BaCoOS [Cmcm] by DFT-r2SCAN => mh* (∥ c) 2.5 m_0, m*h,a 7.1 m_0, hole effective mass along the b axis 11 m_0